Calculated properties

r²SCAN+U run on Cs2MnP2O7 in Pnma finished: field gradient Vzz (Mn) = 2.75 ×10²¹ V/m², field gradient's asymmetry (Mn) = 0.35, quadrupole coupling size (Mn) = 22.0 MHz, highest NQR line (Mn) = 6.44 MHz
r²SCAN+rVV10 and r²SCAN run on ordered GeTe0.75Se0.25 in R3m finished: mean electronic permittivity = 36.11
DFT-r2SCAN run on Ca2LaIr2 in Immm finished: electrons per atom (filled shells, La 5d) = 2.6, band centre from the Fermi level (filled shells, La 5d) = -2.25 eV, electrons per atom (filled shells, La 4f) = 0.3, band centre from the Fermi level (filled shells, La 4f) = -1.48 eV, electrons per atom (filled shells, Ir 5d) = 8.3, band centre from the Fermi level (filled shells, Ir 5d) = -2.26 eV
r²SCAN+rVV10 run on orthorhombic GeSe(100) covered by orthorhombic Ti3B4(001) finished: shortest distance across = 2.20 Å, interface dipole = -0.14 eV
DFT-PBEsol run on (1 0 0)-oriented Rh5Ge3 surface in Pbam, 10.8 Å film finished: surface energy = 1.73 J/m²
DFT-r2SCAN run on Cs4RhO5 in I4 finished: elastic constant (C11) = 42.4 GPa, elastic constant (C12) = 22.5 GPa, elastic constant (C13) = 18.8 GPa, elastic constant (C33) = 38.4 GPa, elastic constant (C44) = 11.9 GPa, elastic constant (C66) = 23.0 GPa
DFT-r2SCAN run on NaLiPbF6 in P-31c finished: energy above hull = 22 meV/atom, cohesive energy = 3.78 eV/atom, density = 4.83 g/cm³, formation energy with spin-orbit coupling = -2.553 eV/atom
r²SCAN+SOC run on Sr3As2 in Pnma, conduction electrons finished: Seebeck coefficient at 300 K (doping 1e+18 per cm³) = -334 μV/K, Seebeck coefficient at 300 K (doping 1e+19 per cm³) = -174 μV/K, Seebeck coefficient at 300 K (doping 1e+20 per cm³) = -126 μV/K, Seebeck coefficient at 300 K (doping 1e+21 per cm³) = -67 μV/K